Computed values

crystal; symmetry; case; theory; result
YCo; Cmcm; -3% uniaxial strain along [100]; PBEsol+DMFT; electronic specific heat coefficient C_el/T 5.500 mJ/(mol K²)
HfFe2Si2; Pbcm; -; DFT (r2SCAN); "energy above hull (E_hull) 0.0 meV per atom; cohesive energy 5.54 eV atom⁻¹; DOS(E_F) 0.49 per eV per atom; unrenormalised electronic heat capacity coefficient 5.70 mJ/(mol K²); ρ 8.75 g/cm3; formation enthalpy with spin-orbit coupling -0.536 eV atom⁻¹"
TiGaSi; Cmcm; ε_biax = -2.4% in the (001) plane; PBEsol+DMFT; electronic specific heat coefficient C_el/T 4.446 mJ/(mol K²)
HfTaMnFe; F-43m; -; DFT (r2SCAN); "energy above hull (E_hull) 95 meV per atom; cohesive energy 5.63 eV atom⁻¹; DOS(E_F) 0.21 per eV per atom; unrenormalised electronic heat capacity coefficient 1.92 mJ/(mol K²); ρ 13.35 g/cm3; formation enthalpy with spin-orbit coupling -0.089 eV atom⁻¹"